Calculated properties

Task: estimate the r²SCAN result for Ba$_3$BiCrO$_3$ (#176).
Answer: unit-cell volume 396.0 Å³, number of atoms in the cell 16 and volume per atom 24.75 Å³

Q: What does mBEEF give for NaMgTlF$_4$ (#107)?
A: The unit-cell volume is 219.0 Å³ and the number of formula units Z is 2.

Q: What does GGA-PBEsol give for Hg$_4$SnGe$_3$S$_4$ (#156)?
A: The unit-cell volume is 274.4 Å³ and the number of atoms in the cell is 12.

Task: estimate the r2SCAN+rVV10 result for BaSnS$_2$ (#14).
Answer: unit-cell volume (16 atoms) 448.8 Å³ and volume per atom 28.05 Å³

Task: estimate the LDA result for Ti$_2$Ga (#194).
Answer: unit-cell volume (6 atoms) 90.32 Å³

Task: estimate the r²SCAN result for Na$_4$Al$_3$Si$_3$O$_{12}$Cl (#173).
Answer: unit-cell volume (46 atoms) 764.1 Å³

Task: estimate the GGA-PBEsol result for SrZnBiSb (I4/mmm).
Answer: unit-cell volume 442.5 Å³ and number of formula units Z 4

Q: What does GGA-PBEsol give for Fe$_2$Co$_2$Ni$_3$Au$_5$ (#8)?
A: The unit-cell volume (Z = 2) is 322.9 Å³.

Q: What does r²SCAN give for TaCoGa$_2$ (#123)?
A: The unit-cell volume (4 atoms) is 55.64 Å³ and the volume per atom is 13.91 Å³.

Task: estimate the r2SCAN+rVV10 result for PtOSe (#156).
Answer: unit-cell volume 45.03 Å³ and number of formula units Z 1

Q: What does r²SCAN give for GdAlCO (#166)?
A: The unit-cell volume (hexagonal axes) is 331.0 Å³ and the number of formula units Z is 6.

Task: estimate the r²SCAN result for CoPt$_4$Cu$_5$ (#2).
Answer: unit-cell volume (10 atoms) 131.5 Å³

Q: What does r²SCAN give for pyrite-type NiS2 (Pa-3)?
A: The unit-cell volume (12 atoms) is 184.7 Å³.

Task: estimate the MACE-MPA-0 (machine-learned potential) result for LaPrNi$_4$In$_2$ (#12).
Answer: unit-cell volume 619.8 Å³, number of formula units Z 4 and volume per atom 19.37 Å³

Q: What does LDA give for Al$_5$MoRh$_4$ (#123) (remark: doubtful)?
A: The unit-cell volume (10 atoms) is 132.5 Å³.

Task: estimate the r²SCAN result for Cu$_6$InGe (#25).
Answer: unit-cell volume 104.9 Å³ and number of atoms in the cell 8

Task: estimate the GGA-PBEsol result for CsPrCdSe3 (Cmcm).
Answer: unit-cell volume 766.5 Å³, number of formula units Z 4 and volume per atom 31.94 Å³

Task: estimate the r²SCAN result for ZrNiSi (#186).
Answer: unit-cell volume 91.29 Å³ and number of formula units Z 2

Task: estimate the r²SCAN result for V$_3$GaC (#62).
Answer: unit-cell volume 245.0 Å³, number of atoms in the cell 20 and volume per atom 12.25 Å³

Q: What does GGA-PBEsol give for RuCuAl$_4$ (#11)?
A: The unit-cell volume (12 atoms) is 192.5 Å³.

Q: What does GGA-PBEsol give for In$_6$Al$_2$P$_5$As$_3$ (#8)?
A: The unit-cell volume (32 atoms) is 799.3 Å³ and the volume per atom is 24.98 Å³.

Q: What does PET-OMat-S (machine-learned potential) give for AgLaRu2Ge2 (P4mm)?
A: The unit-cell volume is 117.8 Å³ and the number of formula units Z is 1.

Q: What does r2SCAN+rVV10 give for Sr$_2$BiNbO$_6$ (#25)?
A: The unit-cell volume (10 atoms) is 165.1 Å³ and the volume per atom is 16.51 Å³.

Q: What does r2SCAN+rVV10 give for SnS (Ama2)?
A: The unit-cell volume is 195.3 Å³, the number of atoms in the cell is 8 and the volume per atom is 24.41 Å³.